We ran DFT-r2SCAN on KYb(BH4)4 (space group C2/c) and found that its C46 is -0.1 GPa. When Os(0001) on PbWO4(101) (scheelite structure) is calculated with r2SCAN+rVV10 (remark: this method failed a lab check: a work of adhesion's change between two substrates), the ideal work of separation is 0.84 J/m^2, the work of adhesion (capped at twice the metal surface energy) is 0.84 J/m^2 and the contact angle θ is 140 deg. When K2O6TeTh (space group Fm-3m) is calculated with DFT-r2SCAN (remark: without LO-TO splitting), the ω_max(Γ) is 794 1/cm. When Ga5HfPd (space group P4/mmm) is calculated with DFT-r2SCAN (remark: metallic, and in good metals electrons carry most of the heat), the bulk/shear modulus ratio is 3.08, the speed of sound (longitudinal) is 4.19 km/s, the shear-wave speed cs is 2.00 km/s, the average sound speed v_avg is 2.25 km/s, the Debye characteristic temperature is 259 K and the minimum lattice contribution to the thermal conductivity is 0.69 W m-1 K-1. When CdI2-type Se2Sn (+3.38% shear, axes [11-20] and [0001]) is calculated with DFT (LDA), the frequency of the lowest Γ-point optical mode (negative values denote imaginary frequencies) is 125.1 1/cm. We ran DFT (LDA) on Ag2GaAlO4 (space group I-4) and found that its computed largest energy gap near the Fermi level is 0.255 eV and its computed E_LUMO − E_HOMO is 0.255 eV. We ran r2SCAN+rVV10 on AlThI (space group P-3m1) and found that its E_f is -0.9 eV/atom. When Sc6Pt5Ag (space group Immm) is calculated with DFT-r2SCAN, the reflectance at a wavelength of 450 nm is 20 %, the reflectance at a wavelength of 550 nm is 45 %, the reflectance at a wavelength of 633 nm is 62 % and the reflectance at a wavelength of 650 nm is 65 %. When NbNiPtRu (space group Pmmm) is calculated with DFT-r2SCAN, the worst-axis resistivity scaling figure of merit ρ0 × λ is 22.3 ×10⁻¹⁶ Ω m² and the charge-current spin polarization Pj is -27 %. When AsNiP (space group P213) is calculated with DFT-r2SCAN, the nearest-neighbour bond length d(Ni–P) is 2.28 Å and the nearest-neighbour bond length d(As–P) is 2.31 Å. When melt-quenched amorphous SiO2–B2O3–ZnO (65.4 mol% SiO2, 23.5 mol% B2O3, 11.1 mol% ZnO) is calculated with DFT-r2SCAN (remark: a learned potential made the glass), the static relative permittivity is 4.460. We ran DFT-r2SCAN on Cu3Pt4 (space group C2/m) and found that its L* is 86, its color coordinate a* is 1, its b* value is 4 and its CIELAB chroma C* is 4.